Computed values

Compound, Space group, Theory, Result
RaB₂O₃F₂, "P321, no. 150", HSE, unit-cell volume (Z = 1) 92.56 Å³; volume per atom 11.57 Å³
CsScTe₂, "R3̄m, no. 166", vdW-DF, "unit-cell volume (hexagonal axes, Z = 3) 453.2 Å³"